{"compound": "a-As₀.₄Te₀.₂₅S₀.₃₅", "method": "r²SCAN with HSE06's shift", "remark": "a learned potential made the glass", "real part of the refractive index at 1550 nm": 3.137}
{"compound": "amorphous Ge39Te39Se22", "method": "r²SCAN with HSE06's shift", "remark": "a learned potential made the glass", "real part of the refractive index at 1550 nm": 3.874}